DFT results

CH4N2Se (P-421m) / r2SCAN meta-GGA (remark: doubtful) / electron effective mass: 1.84 m_e
ScIn2N3 (Imm2) / r2SCAN meta-GGA / electron effective mass: 0.26 m_e
tricalcium silicate (P4̄3m, No. 215) / r2SCAN+D4 / electron effective mass: 0.46 m_e
sodium orthotantalate (I4̄2m, No. 121) / r2SCAN meta-GGA / electron effective mass: 0.60 m_e
C₁₂H₈N₄O (Fdd2, No. 43) / r2SCAN+rVV10 / electron effective mass: 17.00 m_e
CsAg₂IBr₂ (P2₁/m, No. 11) / r2SCAN+rVV10 / electron effective mass: 0.41 m_e
HfZrPt₂GaBi (I4̄, No. 82) / HSE06 hybrid DFT / electron effective mass: 0.68 m_e
gadolinium sesquichloride (C2/m, No. 12) / r2SCAN+rVV10 / electron effective mass: 4.30 m_e
La₂MoO₆ (I4̄2m, No. 121) / DFT (PBEsol) (remark: doubtful) / electron effective mass: 1.98 m_e
LuP3O9 (Cc) / r2SCAN meta-GGA / electron effective mass: 0.54 m_e
In₃AlP₃As (P3m1, No. 156), -1.5% biaxial strain in the (0001) plane / HSE06 hybrid DFT / electron effective mass: 0.11 m_e
Zn₃Ga₂Se₆ (R3, No. 146) / DFT (PBEsol) / electron effective mass: 0.13 m_e